Simulation summary

hexagonal YRh2Si (P63/mmc, hexagonal)
functional: r²SCAN
resistivity times mean free path along worst axis: 59.4 ×10⁻¹⁶ Ω m²

hexagonal Ca3NiGa3Si2 (P-62m, hexagonal)
functional: r²SCAN
resistivity times mean free path along worst axis: 30.7 ×10⁻¹⁶ Ω m²

monoclinic Ba6PSe2Br3 (C2/m, monoclinic)
functional: r2SCAN+rVV10
resistivity times mean free path along worst axis: 35.7 ×10⁻¹⁶ Ω m²

triclinic SrCa7Mn7TiO23 (P1, triclinic)
functional: r2SCAN+U
resistivity times mean free path along worst axis: 94.9 ×10⁻¹⁶ Ω m²
spin polarisation of current: 100 %

monoclinic Ni8SiB2 (C2/m, monoclinic)
functional: r²SCAN
resistivity times mean free path along worst axis: 13.5 ×10⁻¹⁶ Ω m²

orthorhombic La3Al9Ge2 (Immm, orthorhombic)
functional: r²SCAN
resistivity times mean free path along worst axis: 24.5 ×10⁻¹⁶ Ω m²

triclinic Ag3AuTe2 (P-1, triclinic)
functional: r2SCAN+rVV10
resistivity times mean free path along worst axis: 88.2 ×10⁻¹⁶ Ω m²

tetragonal Ti12AgIn3 (P4/mmm, tetragonal)
functional: r²SCAN
resistivity times mean free path along worst axis: 46.9 ×10⁻¹⁶ Ω m²
spin polarisation of current: 35 %

ScZr2 (C2/m)
functional: r²SCAN
resistivity times mean free path along worst axis: 30.0 ×10⁻¹⁶ Ω m²

monoclinic Ba2AgIn (P21/m, monoclinic)
functional: r²SCAN
resistivity times mean free path along worst axis: 341 ×10⁻¹⁶ Ω m²

trigonal TaNbInC (P-3m1, trigonal)
functional: r²SCAN
resistivity times mean free path along worst axis: 25.1 ×10⁻¹⁶ Ω m²

tetragonal RuRh3 (P4/mmm, tetragonal)
functional: r²SCAN
resistivity times mean free path along worst axis: 4.51 ×10⁻¹⁶ Ω m²

orthorhombic WFe4Ge (Imma, orthorhombic)
functional: r²SCAN
resistivity times mean free path along worst axis: 35.4 ×10⁻¹⁶ Ω m²

tetragonal ScPd14Au (P4/mmm, tetragonal)
functional: r²SCAN
resistivity times mean free path along worst axis: 10.6 ×10⁻¹⁶ Ω m²

orthorhombic YNi2Ga (Pmma, orthorhombic)
functional: r²SCAN
resistivity times mean free path along worst axis: 18.1 ×10⁻¹⁶ Ω m²

hexagonal La2RhAs2 (P63/mmc, hexagonal)
functional: r2SCAN+rVV10
resistivity times mean free path along worst axis: 145 ×10⁻¹⁶ Ω m²

tetragonal Nd2MoC2 (P42/mnm, tetragonal)
functional: r²SCAN
resistivity times mean free path along worst axis: 69.5 ×10⁻¹⁶ Ω m²

monoclinic Ba2Pd2Ga3 (C2/m, monoclinic)
functional: r²SCAN
resistivity times mean free path along worst axis: 26.0 ×10⁻¹⁶ Ω m²

tetragonal ThMo2Si2C (P4/mmm, tetragonal)
functional: r²SCAN
resistivity times mean free path along worst axis: 16.9 ×10⁻¹⁶ Ω m²

tetragonal Rh5Zn2SnB2 (P4/mbm, tetragonal)
functional: r²SCAN
resistivity times mean free path along worst axis: 38.8 ×10⁻¹⁶ Ω m²

Cs4AuSe (I41/amd)
functional: r²SCAN
resistivity times mean free path along worst axis: 217 ×10⁻¹⁶ Ω m²

BaAg5S4 (P-1)
functional: r2SCAN+rVV10
resistivity times mean free path along worst axis: 257 ×10⁻¹⁶ Ω m²
spin polarisation of current: -37 %

VCr2Mn (Immm)
functional: r²SCAN
resistivity times mean free path along worst axis: 44.8 ×10⁻¹⁶ Ω m²

tetragonal BaRh2SnSb (P4/nmm, tetragonal)
functional: r²SCAN
resistivity times mean free path along worst axis: 40.6 ×10⁻¹⁶ Ω m²

monoclinic VRu (P2/m, monoclinic)
functional: r²SCAN
resistivity times mean free path along worst axis: 28.1 ×10⁻¹⁶ Ω m²

orthorhombic Hf2Pd2Au (Cmcm, orthorhombic)
functional: r²SCAN
resistivity times mean free path along worst axis: 20.0 ×10⁻¹⁶ Ω m²

orthorhombic ScCu2Zn5 (Immm, orthorhombic)
functional: r²SCAN
resistivity times mean free path along worst axis: 12.6 ×10⁻¹⁶ Ω m²

orthorhombic NiCuZn2 (Pmmn, orthorhombic)
functional: r²SCAN
resistivity times mean free path along worst axis: 10.9 ×10⁻¹⁶ Ω m²

Zr7Co2Rh2 (Imm2)
functional: r²SCAN
resistivity times mean free path along worst axis: 66.8 ×10⁻¹⁶ Ω m²

Y4Ru3Rh (P4/mmm)
functional: r²SCAN
resistivity times mean free path along worst axis: 9.78 ×10⁻¹⁶ Ω m²

Mg2ZnBi2 (Ibam)
functional: r2SCAN+rVV10
resistivity times mean free path along worst axis: 77.3 ×10⁻¹⁶ Ω m²

monoclinic Pd3Cu2Au2 (C2/m, monoclinic)
functional: r²SCAN
resistivity times mean free path along worst axis: 14.7 ×10⁻¹⁶ Ω m²